Formula & Symmetry & Theory & Result \\
\hline
Ca4Zr3TaV8O32 & I-42m & r2SCAN & volume of the unit cell 1193 Å³; number of atoms in the cell 96 \\
PrNi5 & P6/mmm & optB86b-vdW & cell volume 83.40 Å³; number of atoms in the cell 6 \\
A15 Nb3Au & - & rSCAN & conventional cell volume (Z = 2) 143.5 Å³ \\
Mn7Fe2Co3Ni6 & P4/mmm & r2SCAN & cell volume (Z = 1) 218.9 Å³ \\
FeSe & I-4m2 & r2SCAN+rVV10 & volume of the conventional unit cell (4 atoms) 88.20 Å³ \\
InGa3P2As2 & R3m & PBEsol & unit-cell volume (hexagonal axes) 543.8 Å³; number of formula units Z 3; volume per atom 22.66 Å³ \\
Ba2Ga & I4/mcm & r2SCAN & volume of the conventional unit cell 527.1 Å³; number of formula units Z 4 \\
CaTi2In4 & I4/mmm & r2SCAN & volume of the conventional unit cell (14 atoms) 309.8 Å³ \\
Ca(O2)2 & P4_2/mnm & r2SCAN & volume of the unit cell (10 atoms) 150.1 Å³ \\
chalcopyrite MgSiN2 & - & PBEsol & unit cell volume 169.8 Å³; number of formula units Z 4 \\
InGaTe5 & I-4 & PET-OMat-S (machine-learned potential) & unit cell volume 500.2 Å³; number of atoms in the cell 14; volume per atom 35.73 Å³ \\
Zr2N2Se & P-3m1 & HSE06 & unit cell volume (5 atoms) 75.85 Å³ \\
W2MoS5Se & Cm & PET-OMAD-S+D3(BJ) (machine-learned potential) & volume of the conventional unit cell (Z = 2) 302.2 Å³ \\
Ru3Co3Ni & R3m & PBEsol & volume of the unit cell (hexagonal axes) 248.9 Å³; number of formula units Z 3; volume per atom 11.85 Å³ \\
CdAgCu & Imma & MACE-MPA-0 (machine-learned potential) & volume of the unit cell (Z = 4) 210.4 Å³ \\
Ag2GaBS4 & I-4 & PBEsol & unit cell volume (16 atoms) 292.1 Å³ \\
K5NaP2 & P3m1 & r2SCAN+rVV10 & conventional cell volume 261.8 Å³; number of formula units Z 1; volume per atom 32.73 Å³ \\
FeCo4Pd3Pt3Cu & Pm & MACE-MPA-0 (machine-learned potential) & conventional cell volume (12 atoms) 163.7 Å³; volume per atom 13.64 Å³ \\
K2TlBi & P63/mmc & PBE & volume of the unit cell (Z = 2) 333.3 Å³ \\
GaAl3As2Sb2 & P3m1 & PBEsol & volume of the conventional unit cell 208.0 Å³; number of formula units Z 1; volume per atom 26.01 Å³ \\
TiTe2 & Cmce & rev-vdW-DF2 & unit cell volume (Z = 4) 328.4 Å³; volume per atom 27.36 Å³ \\
Y3AgAu2Mg3 & Amm2 & r2SCAN & cell volume 408.0 Å³; number of atoms in the cell 18; volume per atom 22.66 Å³ \\
Si7C & Pmm2 & PBEsol & unit-cell volume 137.0 Å³; number of formula units Z 1 \\
CoTeSe & P2_1/c & r2SCAN & cell volume V (12 atoms) 238.2 Å³; volume per atom 19.85 Å³ \\